First-principles data

| Compound | Symmetry | Functional | Remark | Result |
|---|---|---|---|---|
| Cd$_6$TiO$_8$ | Fm$\bar{3}$m | GGA-PBEsol | - | unit cell volume 805.1 Å³; number of atoms in the cell 60 |
| Na2Pb2Se3 | C2/c | r²SCAN+rVV10 | - | unit cell volume 831.3 Å³; number of formula units Z 4; volume per atom 29.69 Å³ |
| PbMgSeTe | R3m | vdW-DF | - | unit cell volume (hexagonal axes, Z = 3) 362.7 Å³ |
| L12 MgPt$_3$ | - | GGA-PBEsol | - | conventional cell volume 59.76 Å³; number of formula units Z 1 |
| ScZr$_2$Al | P4/mmm | r²SCAN | - | conventional cell volume 83.92 Å³; number of formula units Z 1 |
| CuGaSeS | I2$_1$2$_1$2$_1$ | LDA | - | unit cell volume 310.7 Å³; number of atoms in the cell 16; volume per atom 19.42 Å³ |
| CuAgGa2S3Te | Cm | MACE-MPA-0+D3(BJ) (machine-learned potential) | - | volume of the unit cell 346.2 Å³; number of formula units Z 2 |
| high quartz (SiO$_2$) | - | MACE-MPA-0 (machine-learned potential) | - | unit cell volume (Z = 3) 125.9 Å³ |
| Na4PtO4 | I4/m | GGA-PBE | - | unit cell volume (18 atoms) 248.7 Å³ |
| YRhIr$_2$Ga$_4$ | R$\bar{3}$m | r²SCAN | - | volume of the unit cell (hexagonal axes, 24 atoms) 391.4 Å³ |
| NaLiMn$_2$F$_7$ | Imm2 | PBE+U | - | cell volume V 620.8 Å³; number of atoms in the cell 44; volume per atom 14.11 Å³ |
| TaSiSe | P4/nmm | r²SCAN | - | volume of the unit cell 114.4 Å³; number of formula units Z 2 |
| In$_4$Ga$_2$As$_3$P$_3$ | P1 | GGA-PBEsol | doubtful: it relaxed to a cell whose proportions differ from the given one's by over 8% | conventional cell volume (12 atoms) 297.9 Å³ |
| BaTaSe3 | P63/mmc | r²SCAN | - | volume of the conventional unit cell 267.0 Å³; number of formula units Z 2 |
| CoNiCuSn | P2$_1$/m | MACE-MPA-0 (machine-learned potential) | - | unit cell volume (8 atoms) 106.6 Å³ |
| KNaMgO$_2$ | C2/c | r²SCAN | - | cell volume (20 atoms) 302.0 Å³ |